Simulation summary

At the r2SCAN's bands fitted to HSE06's (with spin-orbit coupling) level, rhombohedral P4Se3 [R3m] (temperature: 600, bands: hse06, doping: 21) shows a band gap of the bands used, in HSE06 with spin-orbit coupling, negative for an overlap of 2.13 eV.

According to r2SCAN's bands fitted to HSE06's (with spin-orbit coupling), tetragonal InZn2CuSe4 [I-42m] (temperature: 600, bands: hse06, doping: 21) has a band gap of the bands used, in HSE06 with spin-orbit coupling, negative for an overlap of 1.37 eV.